First-principles data

* GaInBN₃ [P3m1]: PET-MAD-S 1.6 (machine-learned potential) volume of the unit cell 130.6 Å³, number of atoms in the cell 12
* SnCd₄STe₄ [R3m]: LDA volume of the unit cell (hexagonal axes, 30 atoms) 769.6 Å³